DFT results

Crystal  Space group  Case  Method  Result
Y2AgHgGa4Al2  C222  -  r2SCAN+D3(BJ)-ATM  density of states within about 0.4 eV of the Fermi level 0.252 states/eV per atom; energy of mixing from YAgGa2Al and YHgGa2Al in the I-4m2 structure -11.30 meV/atom
trigonal Au3Bi5Sb  P31m  -  r2SCAN+rVV10  mean Bader charge (Au) -0.71 e; mean Bader charge (Bi) 0.38 e; mean Bader charge (Sb) 0.25 e
cubic Ca12Pd6Sn  Im-3  Sn-119 Mossbauer data  r²SCAN  isomer shift against CaSnO3 or SnO2 (Sn) 1.84 mm/s; quadrupole splitting (Sn) 0.00 mm/s
La2H2ICl3  P3m1  -  r2SCAN+rVV10  calculated least direct gap with spin-orbit coupling 3.44 eV
rhombohedral PbSnTe2  R-3m  -  strained cells' levels (r2SCAN, without spin-orbit coupling)  electrons' deformation potential 2.9 eV
clerite (MnS4Sb2)  -  -  r2SCAN and PBEsol+U  highest polar longitudinal frequency 352 cm-1
tetragonal LiO6ReSr2  I4/m  conduction-band electrons  HSE06 with spin–orbit coupling  Seebeck coefficient at 300 K (doping 1e+18 per cm³) -600 μV/K; Seebeck coefficient at 300 K (doping 1e+19 per cm³) -403 μV/K; Seebeck coefficient at 300 K (doping 1e+20 per cm³) -215 μV/K; Seebeck coefficient at 300 K (doping 1e+21 per cm³) -82 μV/K
orthorhombic AuCaP  Pnma  -  r²SCAN  formation energy -0.91 eV per atom